| compound | space group | theory | adsorption energy of intact H₂O (r²SCAN) [eV] |
|---|---|---|---|
| (110)-oriented cubic Ta₃Re surface | Fm3̄m, no. 225 | DFT (r2SCAN) | -0.86 |